Crystal & Space group & Method & Result \\
\hline
LN & C2/m, monoclinic & PET-OMat-S (machine-learned potential) & conventional cell volume 259.9 Å³; number of formula units Z 4 \\
cubic perovskite barium plutonate & - & DFT-PBEsol & conventional cell volume (5 atoms) 82.24 Å³ \\
ordered In$_{0.5}$Al$_{0.5}$P & P$\bar{4}$m2, tetragonal & PW91 & conventional cell volume (4 atoms) 93.44 Å³ \\
BaCu3Al2 & Cmcm & DFT-r2SCAN & conventional cell volume 449.8 Å³; number of atoms in the cell 24 \\